Calculated properties

YbBi2S4 (space group Pnma, No. 62) / r2SCAN meta-GGA / nearest-neighbour bond length d(Bi–S) 2.62 Å / nearest-neighbour bond length d(Yb–S) 2.87 Å
RbSrCo2Br8 (space group P-1) / r²SCAN+U+rVV10 / nearest-neighbour bond length d(Co–Br) 2.39 Å / nearest-neighbour bond length d(Sr–Br) 3.02 Å / nearest-neighbour bond length d(Rb–Br) 3.54 Å
EuMnTeO6 (space group P312, No. 149) / r²SCAN+U / theoretical band gap with SOC 0.00 eV
RaLu2F8 (space group C2/m) / r²SCAN shifted to the HSE06 gap / refractive index at 589 nm at 46° to the c axis 1.57 / refractive index for 589 nm light polarised at an angle of 38° to the a-axis 1.58 / index of refraction for b-polarized light (589 nm) 1.59
C6H18Cl2N18NiO4 (space group P3, No. 143) / r²SCAN+rVV10 / VBM offset between the two spin channels 0.10 eV / opposite-spin conduction band edge above the CBM 0.94 eV
Heusler TiCo2Al / GGA-PBEsol / lowest q = 0 optical phonon frequency ν_opt (minus sign if imaginary) 225.9 1/cm
CdAu2GeS2Se2 (space group C2, No. 5) / r2SCAN meta-GGA / E_f -0.36 eV per atom
PtAgAuZn (space group P4mm, No. 99) / r2SCAN meta-GGA / mean net atomic charge of Pt from Bader analysis -0.53 e / mean net atomic charge of Ag from Bader analysis 0.22 e / mean net atomic charge of Au from Bader analysis -0.35 e / mean net atomic charge of Zn from Bader analysis 0.66 e
La3SnN (space group Pm-3m, No. 221) / r²SCAN+rVV10 / E_f -1.19 eV per atom
Au4In2Sn (space group R-3m, No. 166) / r2SCAN meta-GGA / mean net atomic charge of Au from Bader analysis -0.60 e / mean net atomic charge of In from Bader analysis 0.81 e / mean net atomic charge of Sn from Bader analysis 0.79 e
Y2SiTe (space group I41/amd, No. 141) / HSE06 hybrid DFT / theoretical energy band gap 0.00 eV
WMoTe2Se2 (space group P3m1) / r²SCAN+rVV10 / elastic stiffness constant C11 164 GPa / elastic stiffness constant C12 35.2 GPa / elastic stiffness constant C13 11.4 GPa / elastic stiffness constant C33 47.1 GPa / elastic stiffness constant C44 17.1 GPa / elastic stiffness constant C14 0.0 GPa
Na2CdUSe4 (space group P2/m, No. 10) / r²SCAN+rVV10 / cohesive energy of the solid 3.85 eV per atom / theoretical density 5.94 g/cm3
Ba3NpHf2O9 (space group P-3m1, No. 164) / HSE06 hybrid DFT / theoretical energy band gap 3.71 eV
C24H12Br2O6 (space group P-1, No. 2) / r²SCAN+rVV10 / average QTAIM atomic volume of C 10.5 Å^3 / average QTAIM atomic volume of H 6.0 Å^3 / average QTAIM atomic volume of O 14.1 Å^3 / average QTAIM atomic volume of Br 35.3 Å^3
La5Ag4Cu (space group P4/mmm, No. 123), (1 1 0) slab, t_film = 10.4 Å / HSE06 hybrid DFT / work function Φ 2.85 eV